DFT results

Q: What does DFT-r2SCAN give for Pt7Ag3 [Amm2]?
A: The unit cell volume (20 atoms) is 315.0 Å³.

Task: estimate the DFT-PBE result for Cd2ZnS2Te [#44].
Answer: unit cell volume 325.3 Å³ and number of atoms in the cell 12

Task: estimate the DFT-HSE06 result for insoluble anhydrite (CaSO4).
Answer: unit cell volume 309.8 Å³, number of atoms in the cell 24 and volume per atom 12.91 Å³

Task: estimate the DFT-r2SCAN result for In5N2Sb3 [#8].
Answer: unit cell volume 512.7 Å³ and number of formula units Z 2

Task: estimate the SevenNet-0 (machine-learned potential) result for Zn7STe6 [#166].
Answer: unit cell volume (hexagonal axes, Z = 3) 961.2 Å³ and volume per atom 22.89 Å³

Task: estimate the DFT-r2SCAN result for Mg3Ni2O6 [#5].
Answer: unit cell volume 420.6 Å³, number of atoms in the cell 44 and volume per atom 9.560 Å³

Task: estimate the DFT-r2SCAN result for SrZnAl3 [#119].
Answer: unit cell volume 214.8 Å³ and number of atoms in the cell 10

Q: What does MACE-MPA-0 (machine-learned potential) give for Ga5Al2N5Sb2 [#160]?
A: The unit cell volume (hexagonal axes, Z = 3) is 656.9 Å³ and the volume per atom is 15.64 Å³.

Task: estimate the r2SCAN+D3(BJ) result for WAlN2 [P3m1].
Answer: unit cell volume (8 atoms) 88.14 Å³ and volume per atom 11.02 Å³

Task: estimate the r2SCAN+rVV10 result for NH4BF4 [#216].
Answer: unit cell volume 371.6 Å³ and number of atoms in the cell 40

Q: What does HSEsol give for Mn16SiGe [#12]?
A: The unit cell volume is 369.3 Å³ and the number of formula units Z is 2.

Task: estimate the DFT-r2SCAN result for B2 CaPd.
Answer: unit cell volume (2 atoms) 42.94 Å³